ScHf2ZnN (P4/mmm, No. 123)
functional: r2SCAN
cell volume (5 atoms): 83.10 Å³

SnC3Si12 (P3m1, No. 156)
functional: PET-OMat-S (machine-learned potential)
unit cell volume: 272.8 Å³
number of formula units Z: 1
volume per atom: 17.05 Å³

Bi2Se3 (P21/m, No. 11)
functional: r2SCAN
volume of the conventional unit cell: 319.2 Å³
number of atoms in the cell: 10

RbLiSiF6 (F-43m)
functional: r2SCAN
cell volume: 479.9 Å³
number of formula units Z: 4
volume per atom: 13.33 Å³